Computed values

At the r2SCAN+rVV10 level, Rb2CaNiF6 (space group Fm-3m, no. 225) shows a maximum spin magnetic moment on a single atom of 1.766 Bohr magnetons.
At the PBEsol+D3(BJ) level, CaInP (space group P3m1, no. 156) shows a formation enthalpy of -0.69 eV/atom.
At the r2SCAN+rVV10 level, CaAgBi2 (space group P4/nmm) shows a Ca 3d PDOS at E_F (states/eV/Ca atom) of 0.29, an Ag 4d PDOS at E_F (states/eV/Ag atom) of 0.078, a Bi 6s PDOS at E_F (states/eV/Bi atom) of 0.021 and a Bi 6p PDOS at E_F (states/eV/Bi atom) of 0.62.
According to DFT (PBEsol), half-Heusler TbPtSb has a net magnetic moment μ of 1.99 μB per atom.
At the DFT (PBEsol) level, MgScPtRh (space group F-43m, no. 216) shows a cell volume per atom of 15.8 Å^3/atom.
At the HSE06 hybrid DFT level, Li4Fe3AlO8 (space group R-3m, no. 166) shows a calculated VBM–CBM gap of 2.94 eV.
According to r2SCAN+rVV10, NdSe(100)/CoSn(10-10) has an ideal work of separation of 1.81 J m⁻², a shortest nearest-neighbour distance across the interface of 2.37 angstrom and a contact potential across the interface of -1.75 eV.
According to r2SCAN meta-GGA, MnFe7 (space group I4/mmm) has a nearest-neighbour Fe–Fe distance of 2.47 angstrom and a minimum Mn–Fe interatomic distance of 2.54 angstrom.